## dihafnium nitride (R-3m)
r²SCAN results
cell volume (hexagonal axes): 138.5 Å³
number of formula units Z: 3

## V6SnGe (Pm-3)
PET-OMat-S (machine-learned potential) results
unit-cell volume: 115.4 Å³
number of atoms in the cell: 8
volume per atom: 14.43 Å³

## MgAu2Zn (P4/mmm)
r²SCAN results
unit-cell volume (4 atoms): 65.89 Å³

## caesium telluride (Pnma)
r²SCAN results
cell volume: 638.5 Å³
number of atoms in the cell: 12

## Ti4ZnRh (P4/nmm)
GGA-PBEsol results
unit cell volume (12 atoms): 183.1 Å³

## Hg2SnS2Br2 (P21/c)
r2SCAN+rVV10 results
cell volume V: 779.2 Å³
number of atoms in the cell: 28

## Cu2SiTe3 (Cc)
HSE results
cell volume: 630.0 Å³
number of atoms in the cell: 24

## LaVSe4 (P2/m)
PBE+D3(BJ) results
volume of the conventional unit cell: 146.1 Å³
number of atoms in the cell: 6

## Mg5PrLu2 (I4/mmm)
PET-OMat-S (machine-learned potential) results
cell volume V (Z = 2): 416.9 Å³

## K2SiH3Br (R3m)
GGA-PBE results
unit cell volume (hexagonal axes): 513.0 Å³
number of formula units Z: 3

## Pd2AgZn (P4/mmm)
HSE results
unit cell volume (4 atoms): 60.91 Å³

## OsSb16Si16Te47 (P1)
r2SCAN+rVV10 results
unit-cell volume (Z = 1): 2514 Å³